DFT results

crystal & symmetry & functional & result \\
\hline
monoclinic Al4GaYN6 & Cm & PET-MAD-S 1.6 (machine-learned potential) & cell volume 281.2 Å³; number of atoms in the cell 24 \\
cubic In4CdMgSe8 & F-43m & DFT (PBE) & cell volume 1527 Å³; number of atoms in the cell 56; volume per atom 27.27 Å³ \\
monoclinic Sr2Ba4C9 & C2/m & r2SCAN+rVV10 & cell volume 576.0 Å³; number of atoms in the cell 30 \\
trigonal Sn6AgAu5 & P-3m1 & SevenNet-0 (machine-learned potential) & cell volume (Z = 1) 287.1 Å³ \\
hexagonal Cu2RbSi & P-6m2 & r2SCAN meta-GGA & cell volume 93.68 Å³; number of atoms in the cell 4 \\
orthorhombic In2NiY & Cmcm & SOGGA11 & cell volume 356.0 Å³; number of formula units Z 4 \\
monoclinic Zn3AgKS4 & Cm & HSE06 hybrid DFT & cell volume 396.2 Å³; number of atoms in the cell 18 \\
HgNO3 & P21 & r2SCAN meta-GGA & cell volume 617.6 Å³; number of formula units Z 8 \\
orthorhombic CoTbSi2 & Cmcm & DFT (PBE) & cell volume (Z = 4) 260.0 Å³ \\
ilmenite-type zinc metagermanate & - & DFT (PBE) & cell volume (hexagonal axes, Z = 6) 310.2 Å³ \\
hexagonal TiWS2Te2 & P-6m2 & PBE+D3(BJ) & cell volume (Z = 1) 123.5 Å³ \\
tetragonal CrLi3F6 & P-4n2 & r2SCAN+U & cell volume (Z = 2) 196.0 Å³ \\